Simulation summary

Compound & Space group & System & Method & Remark & Result \\
\hline
NbSe2Br2 & C2/m & electron transport & HSE06+SOC & - & Seebeck coefficient at 600 K (doping 1e+18 per cm³) -736 μV/K; Seebeck coefficient at 600 K (doping 1e+19 per cm³) -537 μV/K; Seebeck coefficient at 600 K (doping 1e+20 per cm³) -338 μV/K; Seebeck coefficient at 600 K (doping 1e+21 per cm³) -138 μV/K \\
Pb4S3Te & C2/m & +1.5% uniaxial strain along [100] & HSE06 hybrid DFT & - & calculated band gap 0.89 eV \\
Ca5(BO3)3F & Cm & - & HSE06 hybrid DFT & - & energy of formation -3.10 eV/atom \\
ZrO2 & - & H migration by the interstitial mechanism, tetragonal, charge -1 & r2SCAN meta-GGA & this method missed its lab check & migration barrier (in all three dimensions) 1.12 eV \\
LuAu2GaS4 & I-4 & - & HSE06 hybrid DFT & - & calculated band gap 1.78 eV \\
VSn2S2Se4 & Cm & free-standing 2D crystal, 2-layer & rVV10 & - & cleavage energy 0.39 J/m2 \\
a-Ga–Sn–Si–O (24.7 at.% Ga, 7.1 at.% Sn, 5.6 at.% Si and 62.5 at.% O) & - & - & r2SCAN+rVV10 & a learned potential made the glass & density 5.096 g/cm³; Young's modulus 119.300 GPa; mean coordination of the cations 4.774; mean bond length 1.902 Å; formation energy -2.089 eV/atom \\
Ni2Pd6Pt & C2/m & - & r2SCAN meta-GGA & - & resistivity times mean free path along worst axis 13.6 ×10⁻¹⁶ Ω m²; spin polarisation of current 40 % \\
ordered LiTa0.25Nb0.75O3 & R3 & - & r2SCAN meta-GGA & - & specific heat at 300 K 0.568 J/(g K) \\
gallium monosulfide & R-3m & S vacancy, in the growth limit that most favours this defect & r2SCAN+rVV10 with HSE06 band edges & - & formation energy with Fermi level at valence band top (charge +1) 1.76 eV; formation energy with Fermi level at valence band top (charge 0) 1.64 eV; formation energy with Fermi level at valence band top (charge -1) 3.13 eV; formation energy with Fermi level at valence band top (charge -2) 4.85 eV; formation energy with Fermi level at valence band top (charge -3) 7.89 eV \\
Sc2MgIn & Pmmm & - & r2SCAN meta-GGA & - & states at the Fermi level 0.74 per eV per atom \\
Pd12PtSb3 & P4/mmm & 121Sb Mössbauer spectrum & r2SCAN meta-GGA & - & mean isomer shift against InSb 0.72 mm/s \\
SrNiPtSi2 & I-4m2 & - & r2SCAN meta-GGA & - & electrons per atom (filled shells, Ni 3d) 8.9; band centre from the Fermi level (filled shells, Ni 3d) -2.08 eV; electrons per atom (filled shells, Pt 5d) 9.0; band centre from the Fermi level (filled shells, Pt 5d) -4.44 eV; electrons per atom (filled shells, Si 3p) 3.2; band centre from the Fermi level (filled shells, Si 3p) -3.55 eV \\
Mg3SeO6 & R-3 & at 300 K & r2SCAN meta-GGA & - & cubic forces at classical thermal displacements percent of harmonic 11; four phonon percent of heat carrying phonons scattering 4; tunnelling percent of conductivity 5 \\
C15H10BrClO2S & P-1 & - & r2SCAN+rVV10 & - & volume 11.4 Å³/atom \\
Zr3Pd2PtZn3 & P-62m & - & r2SCAN meta-GGA & - & shear modulus 41.9 GPa; Young's modulus 115 GPa; Poisson ratio 0.37; density 9.35 g/cm³; hydrostatic bulk modulus 143 GPa; universal anisotropy index 0.76 \\
ThNiIn & P-62m & - & r2SCAN meta-GGA & - & states at the Fermi level 0.51 per eV per atom \\
CoIrTe6 & R-3 & - & r2SCAN meta-GGA & - & electrons per atom (filled shells, Co 3d) 8.0; band centre from the Fermi level (filled shells, Co 3d) -1.98 eV; electrons per atom (filled shells, Ir 5d) 8.1; band centre from the Fermi level (filled shells, Ir 5d) -3.26 eV; electrons per atom (filled shells, Te 5s) 1.9; band centre from the Fermi level (filled shells, Te 5s) -11.67 eV \\
Ti3In & I4/mmm & +1% uniaxial deformation along [001] & HSE06 hybrid DFT & - & lowest optical phonon at the zone centre (negative if imaginary) 39.39 cm⁻¹ \\
SrSiN2 & P2_1/c & Si vacancy & r2SCAN with HSE06 band edges & - & transition level above valence band (+2/+1) 1.44 eV; transition level below conduction band (+2/+1) 2.64 eV; transition level above valence band (-1/-3) 1.91 eV; transition level below conduction band (-1/-3) 2.17 eV; transition level above valence band (-3/-4) 2.21 eV; transition level below conduction band (-3/-4) 1.86 eV \\
Th2AlH4 & I4/mcm & - & r2SCAN+SOC & The undoped crystal's own electrons and holes change the coefficient by 10 μV/K or more up to 10²¹ per cm³ at 300 K, up to 10²¹ at 600 K and up to 10²¹ at 900 K, and the second set's often at heavier doping and lower temperature too. Those values hang on the overlap, and on giving electrons and holes the same relaxation time. r2SCAN can close a real gap. HSE06 gives these bands no gap & undoped Seebeck coefficient (a, 300 K) 2 μV/K; undoped Seebeck coefficient (a, 600 K) 1 μV/K; undoped Seebeck coefficient (a, 900 K) -1 μV/K; undoped Seebeck coefficient (c, 300 K) 6 μV/K; undoped Seebeck coefficient (c, 600 K) 11 μV/K; undoped Seebeck coefficient (c, 900 K) 8 μV/K \\
Y3RhAg2 & Cmmm & - & r2SCAN meta-GGA & - & energy of formation -0.50 eV/atom \\
Mg4PdIn3 & P4/mmm & - & r2SCAN meta-GGA & - & interband ε2 (0.5 eV) 82; interband ε2 (0.75 eV) 47; interband ε2 (1 eV) 55; interband ε2 (1.25 eV) 52; interband ε2 (1.5 eV) 26; interband ε2 (2 eV) 15 \\
ordered Sr0.5Ca0.5IrN & P-4m2 & - & r2SCAN meta-GGA & - & bulk modulus 123 GPa \\